Computed values

HSE run on Fe3IBr7 in P1, No. 1 finished: maximum absolute local magnetic moment on Fe (atomic-sphere integration) = 4.03 μB, maximum absolute local magnetic moment on I (atomic-sphere integration) = 0.23 μB, maximum absolute local magnetic moment on Br (atomic-sphere integration) = 0.19 μB
r2SCAN+rVV10 with HSE06 band edges run on orthorhombic BiSbSe3 in Pnma, No. 62, Te_Sb, at the allowed chemical potentials that minimize its formation energy finished: E_f(q = +1, E_F = E_VBM) = -0.47 eV, E_f(q = 0, E_F = E_VBM) = 0.70 eV, E_f(q = -1, E_F = E_VBM) = 1.67 eV